DFT results

GGA-PBE gives KVP$_2$S$_7$ in C2 a unit-cell volume of 559.2 Å³, a number of atoms in the cell of 22 and a volume per atom of 25.42 Å³.
GGA-PBEsol predicts that BaNiF$_6$ in R$\bar{3}$m has a unit-cell volume (hexagonal axes) of 318.4 Å³, a number of atoms in the cell of 24 and a volume per atom of 13.26 Å³.
MS1 predicts that Sc3As2Te in C2/m has a unit-cell volume of 267.7 Å³ and a number of atoms in the cell of 12.
r²SCAN gives ScAuGe in P63mc a unit-cell volume (Z = 2) of 112.0 Å³ and a volume per atom of 18.67 Å³.
r²SCAN predicts that YPd$_4$P$_2$ in Pnma has a unit-cell volume of 457.8 Å³, a number of formula units Z of 4 and a volume per atom of 16.35 Å³.
RPBE predicts that Ag has a unit-cell volume (4 atoms) of 75.25 Å³.
r²SCAN gives Rh$_7$Ga in Fm$\bar{3}$m a unit-cell volume of 439.0 Å³, a number of formula units Z of 4 and a volume per atom of 13.72 Å³.
GGA-PBE gives AgF$_4$ in Cmce a unit-cell volume (Z = 4) of 333.2 Å³ and a volume per atom of 16.66 Å³.
r²SCAN predicts that NiRhCu2ZnAl3 in R3m has a unit-cell volume (hexagonal axes) of 303.1 Å³ and a number of formula units Z of 3.
r²SCAN predicts that TiPtCu$_2$ in I4/mmm has a unit-cell volume of 217.1 Å³ and a number of formula units Z of 4.
r²SCAN gives KOsCa$_2$O$_6$ in Fm$\bar{3}$m a unit-cell volume (40 atoms) of 590.6 Å³.
r²SCAN predicts that Nb2AlGa in P2/c has a unit-cell volume of 266.9 Å³ and a number of formula units Z of 4.
r²SCAN predicts that TiV$_2$O$_7$ in C2/m has a unit-cell volume (Z = 6) of 715.2 Å³.
r2SCAN+rVV10 gives 1T-VSeS in P3m1 a unit-cell volume of 57.21 Å³ and a number of atoms in the cell of 3.
PET-OMat-S (machine-learned potential) gives MoWB$_4$ in R3m a unit-cell volume (hexagonal axes) of 165.8 Å³ and a number of formula units Z of 3.
r²SCAN predicts that Na$_2$WF$_6$ in I4/mmm has a unit-cell volume of 254.2 Å³, a number of formula units Z of 2 and a volume per atom of 14.12 Å³.
GGA-PBE predicts that Mg3CdF8 in Pmmm has a unit-cell volume (12 atoms) of 154.2 Å³.
r²SCAN predicts that InGa$_3$P$_2$As$_2$ in Fmm2 has a unit-cell volume of 728.3 Å³ and a number of formula units Z of 4.
r²SCAN predicts that Ti5Si3B in P63/mcm has a unit-cell volume (Z = 2) of 250.9 Å³.
GGA-PBE predicts that NbCoB2 in Pnma has a unit-cell volume (16 atoms) of 153.6 Å³ and a volume per atom of 9.600 Å³.
GGA-PBEsol predicts that TaNbBC in Cmcm has a unit-cell volume of 179.8 Å³, a number of formula units Z of 4 and a volume per atom of 11.24 Å³.
GGA-PBEsol gives HfTiSi$_4$ in Amm2 a unit-cell volume of 180.0 Å³, a number of formula units Z of 2 and a volume per atom of 15.00 Å³.
PET-OMat-S (machine-learned potential) predicts that L12 TaRh$_3$ has a unit-cell volume of 58.99 Å³ and a number of atoms in the cell of 4.
r²SCAN gives Ti$_2$FeIn in P4/mmm a unit-cell volume of 63.80 Å³, a number of formula units Z of 1 and a volume per atom of 15.95 Å³.